Calculations on Bi3 O7 Tc1 (P21) with r2SCAN yield a volume of the unit cell of 316.6 Å³ and a number of atoms in the cell of 22. With r²SCAN+rVV10, we obtain for Cs2 La2 S6 U1 (C2/m) a volume of the unit cell of 748.4 Å³ and a number of formula units Z of 2.